Computed values

formula; symmetry; system; theory; remark; result; experiment
Mg₂Al₃Si₂; No. 12; -; DFT-r2SCAN; -; "imaginary part of the dielectric constant due to interband transitions at 0.5 eV 71; imaginary part of the dielectric constant due to interband transitions at 0.75 eV 57; imaginary part of the dielectric constant due to interband transitions at 1 eV 48; imaginary part of the dielectric constant due to interband transitions at 1.25 eV 47; imaginary part of the dielectric constant due to interband transitions at 1.5 eV 57; imaginary part of the dielectric constant due to interband transitions at 2 eV 36"; -
CuPt₂Te₄; No. 65; -; r2SCAN+rVV10; -; "mean Bader atomic volume of copper 17.1 Å³; mean Bader atomic volume of platinum 20.7 Å³; mean Bader atomic volume of tellurium 28.7 Å³"; -
(100) FeB₄O₇ surface; No. 11; outermost layer BO, subsurface 3 O, from the bulk band edges; r2SCAN+U; -; E_vac − E_CBM 2.36 eV; -
Rb3Sc2UTe6; C2/m; -; r2SCAN+rVV10; -; "electron effective mass along a direction 5° from the reciprocal axis c* 1.0 m0; conduction-band effective mass normal to that direction 0.51 m0"; -
orthorhombic BiSbSe₃; No. 62; V_Se center, site 4c at 0.21 0.25 0.3, in the growth that favours it most; r2SCAN+rVV10 with HSE06 band edges; further charges may be stable; energy of defect formation with the Fermi level at the gap centre 0.45 eV; -
CdGaSbS; No. 160; -; DFT-PBEsol; doubtful: the gap is so narrow that the bands may be crossed or inverted; calculated Eg 0.06 eV; -
InTa4S8; P63/mmc; -; DFT-r2SCAN; -; heat of formation -1.16 eV/atom; -
IrIn₈O₈; No. 139; -; r2SCAN+D3(BJ)-ATM; -; "electronic density of states near the Fermi level (within about 0.4 eV) 0.265 states/eV per atom; electron spin polarization in an energy window around EF -24.73 %; maximum atom-resolved spin moment 0.046 μB"; -
Fm-3m LiBr(100) on Fm-3m MgSe(100); -; -; r2SCAN+rVV10; -; "W_sep 0.693 J m-2; shortest nearest-neighbour distance across the interface 2.66 angstrom; interface dipole -0.543 eV"; -
As₂SeS₂; No. 14; -; r2SCAN+rVV10; -; occupied S 3p band center relative to the valence band maximum -2.74 eV; -
orthorhombic zinc germanium dinitride; No. 33; Cr_Zn center; r2SCAN with HSE06 band edges; -; "(2+/1+) double donor level above the valence band 1.27 eV; (2+/1+) double donor level below the conduction band 1.98 eV; (1+/0) donor level above the valence band 2.40 eV; (1+/0) donor level below the conduction band 0.85 eV"; -
NaLi₄Pa₃Se₈; No. 166; -; DFT-r2SCAN; -; site-resolved magnetic moment (Pa) 1.11 μB; -
Y2AgGa; Amm2; -; DFT-r2SCAN; -; "real part of the dielectric constant at a wavelength of 633 nm -5.8; optical dielectric constant (imaginary part, 633 nm) 15"; -
Y₂ZnSb; No. 38; -; PET-OMAD-S (machine-learned potential); -; lowest ω_opt(Γ) (< 0 if imaginary) 71.58 cm-1; -
rutile tin(IV) oxide; No. 136; -; r2SCAN+D3(BJ)-ATM; -; ε(0) 11.1; static permittivity 14 (cassiterite, natural mineral, dielectric-liquid separation method)
Fe2CuGa; I4/mmm; -; DFT-r2SCAN; -; bulk modulus B0 156 GPa; -